DFT results

At the DFT-r2SCAN level, the neutral N vacancy in delta′-Ti2N (N-rich) shows an unrelaxed defect formation energy of 4.96 eV and a change in net magnetisation of 0.0 μB.
At the DFT-r2SCAN level, a neutral Ga vacancy in V2GaC (P63/mmc) (Ga-rich) shows an unrelaxed defect formation energy of 2.47 eV and a change in net magnetisation of 0.0 μB.
According to r2SCAN+rVV10, the neutral P vacancy in indium gallium phosphide In7GaP8 (F-43m) (site 16e at 0.88 0.88 0.88, P-rich) has an unrelaxed defect formation energy of 3.23 eV and a change in net magnetisation of 1 μB.
According to DFT-r2SCAN, the neutral Sr vacancy in strontium niobium oxide SrNb2O4 (Pbcm) (Sr-rich) has an unrelaxed defect formation energy of 4.20 eV and a change in net magnetisation of 0.0 μB.
According to DFT-r2SCAN, a neutral Zn vacancy in Sr3ZnPtO6 (R-3c) (Zn-rich) has an unrelaxed defect formation energy of 5.23 eV and a change in net magnetisation of 1.8 μB.
At the DFT-r2SCAN level, the neutral Sm vacancy in samarium erbium yttrium phosphide Sm2ErYP4 (P2/m) (site 1f at 0 0.5 0.5, Sm-rich) shows an unrelaxed defect formation energy of 7.75 eV.
At the DFT-r2SCAN level, the neutral Si vacancy in HgCu2SiS4 (Pmn21) (Si-rich) shows an unrelaxed defect formation energy of 4.85 eV.
At the DFT-r2SCAN level, the neutral Ca vacancy in post-perovskite RhCaO3 (Ca-rich) shows an unrelaxed defect formation energy of 8.04 eV and a change in net magnetisation of 2 μB.
According to DFT-r2SCAN, the neutral Cu vacancy in γ-CuTi (P4/nmm) (Cu-rich) has an unrelaxed defect formation energy of 1.44 eV and a change in net magnetisation of 0.0 μB.
At the r2SCAN+rVV10 level, the neutral Al vacancy in indium aluminum phosphide In7AlP8 (F-43m) (Al-rich) shows an unrelaxed defect formation energy of 5.58 eV.
According to DFT-r2SCAN, a neutral O vacancy in SiO2 (Ibam) (site 8j at 0.08 0.29 0, O-rich) has an unrelaxed defect formation energy of 6.75 eV and a change in net magnetisation of 0.0 μB.
According to DFT-r2SCAN, the neutral Se vacancy in parkerite-type Bi2Rh3Se2 (Se-rich) has an unrelaxed defect formation energy of 2.75 eV and a change in net magnetisation of 0.0 μB.
At the DFT-r2SCAN level, the neutral Co vacancy in intermetallic Fe4CoGa2 (R-3m) (Co-rich) shows an unrelaxed defect formation energy of 0.88 eV and a change in net magnetisation of -1 μB.
At the DFT-r2SCAN level, the neutral O vacancy in strontium ruthenium oxide Sr4RuO6 (R-3c) (O-rich) shows an unrelaxed defect formation energy of 5.47 eV and a change in net magnetisation of 2 μB.
At the DFT-r2SCAN level, the neutral Zn vacancy in ZnGeO3 (Pnma) (Zn-rich) shows an unrelaxed defect formation energy of 7.08 eV.
At the DFT-r2SCAN level, a neutral Ru vacancy in RuO2 (P42/mnm) (Ru-rich) shows an unrelaxed defect formation energy of 6.00 eV and a change in net magnetisation of 1.4 μB.
At the r2SCAN+rVV10 level, a neutral Se vacancy in orthorhombic SiSe2 (Ibam) (Se-rich) shows an unrelaxed defect formation energy of 3.15 eV and a change in net magnetisation of 0.0 μB.
According to DFT-r2SCAN, the neutral Nb vacancy in L12 Ru3Nb (Nb-rich) has an unrelaxed defect formation energy of 4.86 eV.